Simulation summary

crystal & space group & case & theory & remark & result \\
\hline
Ga$_{26}$Ge$_{40}$Se$_{34}$ glass (at.%) & - & - & r2SCAN+rVV10 & a learned potential made the glass; this method failed its lab check; its conductivities tend to be low & vibrational thermal conductivity at 100 K in the Allen–Feldman model 0.241 W/(m·K); vibrational thermal conductivity at 150 K in the Allen–Feldman model 0.267 W/(m·K); vibrational thermal conductivity at 200 K in the Allen–Feldman model 0.278 W/(m·K); vibrational thermal conductivity at 250 K in the Allen–Feldman model 0.284 W/(m·K); vibrational thermal conductivity at 400 K in the Allen–Feldman model 0.290 W/(m·K); vibrational thermal conductivity at 500 K in the Allen–Feldman model 0.292 W/(m·K) \\
CsNbO$_{8}$P$_{2}$ & C2/m, No. 12 & conduction-band electrons & HSE06 with spin–orbit coupling & - & (S²σ/τ)_max at T = 300 K 10 ×10¹⁰ W/(m K² s); (S²σ/τ)_max at T = 600 K 23 ×10¹⁰ W/(m K² s); (S²σ/τ)_max at T = 900 K 31 ×10¹⁰ W/(m K² s) \\